With r2SCAN, we obtain for CdAs2O6 in P-31m an energy above the convex hull of 0.0 meV/atom, a cohesive energy of 4.06 eV/atom and a theoretical density of 5.97 g/cc.

With r2SCAN, we obtain for a random mixed crystal of Ga0.938Fe0.062As in F-43m a mean absolute spin magnetic moment within Fe atomic spheres of 3.43 μB.

With r2SCAN, we obtain for Pd6Ag2P in Fm-3m a V/N of 16 Å^3/atom.

With r2SCAN, we obtain for Ni5SnS in P4/mmm a n(S 3p) per atom summed over filled states of 4.6 and an occupied S 3p band center relative to the Fermi level of -7.27 eV.